Computed values

formula  space group  case  method  remark  result
Ga2IrSc  Cmcm  -  r2SCAN  -  stiffness matrix element C44 61.5 GPa; stiffness matrix element C55 77.9 GPa; stiffness matrix element C66 14.4 GPa
CrH2P3O10·2H2O  P2/c  -  r²SCAN+U+rVV10  -  electron effective mass 22.00 m_0
wurtzite aluminum nitride  P63mc  Al-site vacancy  HSE06  v_Al can rearrange into a lower defect  M_tot (q = 0) 3 μ_B; M_tot (q = -1) 2 μ_B; M_tot (q = -2) 1 μ_B; M_tot (q = -3) 0 μ_B
Au7Rb4Sn2  R-3m  -  r2SCAN  -  stiffness matrix element C11 55.1 GPa; stiffness matrix element C12 32.7 GPa; stiffness matrix element C13 32.0 GPa; stiffness matrix element C33 66.1 GPa; stiffness matrix element C44 11.7 GPa; stiffness matrix element C14 -5.4 GPa
Cr3Fe2O12  P21/c  -  r²SCAN+U  -  E_form -1.63 eV atom⁻¹
ordered NaCd0.5Zn0.5P  P-6m2  -  PET-OMat-S (machine-learned potential)  -  lowest zone-center optical phonon frequency (negative if imaginary) -35.70 cm^-1
ordered Mg0.5Hg0.25Cd0.25Se  I-42m  Mg-site vacancy  r²SCAN+rVV10 with HSE06 band edges  further charges may be stable  charge-state transition level (+2/0) referenced to the VBM 0.53 eV; charge-state transition level (+2/0) under the CBM 1.45 eV; charge-state transition level (-1/-2) referenced to the VBM 1.15 eV; charge-state transition level (-1/-2) under the CBM 0.83 eV
ScTaO4 (scandium tantalate)  P21/c  -  r2SCAN  -  stiffness matrix element C11 309 GPa; stiffness matrix element C12 168 GPa; stiffness matrix element C13 145 GPa; stiffness matrix element C22 277 GPa; stiffness matrix element C23 161 GPa; stiffness matrix element C33 402 GPa
Cl8MnNa2Np  P2/m  -  r²SCAN+U  -  spontaneous magnetization 0.29 T
B2Ir5MnSc2  P4/mbm  -  r2SCAN  -  boron 2p occupation number per atom 2.6; normalized first moment of the occupied B 2p projected density of states about EF -5.36 eV
CoNiSi2  P21  -  MACE-MPA-0 (machine-learned potential)  -  E_form -0.54 eV atom⁻¹
amorphous B59H27N14 at 2.428 g/cm³  -  -  r²SCAN+rVV10  a learned potential made the glass; the glass is under strong stress; the alloy has partly unmixed  pressure in the simulation cell 20.8 GPa